HSE06 hybrid DFT predicts that Pd2Au7 (space group P-31m) has a formation energy of -0.08 eV/atom. r2SCAN+rVV10 with HSE06 band edges gives the Nb (110)/monolayer BiOI junction (remark: the sheet didn't stay whole; this method failed a lab check: a barrier's change between two contacts, against spectra) a hole barrier of 2.71 eV. DFT (PBEsol) predicts that Hf2Al (space group I4/mcm) has a bulk modulus of 115 GPa. r2SCAN meta-GGA gives tetragonal Na2H2S (space group I4/mmm) a nearest neighbours (H–H) of 0.75 Å, a nearest neighbours (Na–H) of 2.68 Å and a nearest neighbours (H–S) of 2.84 Å.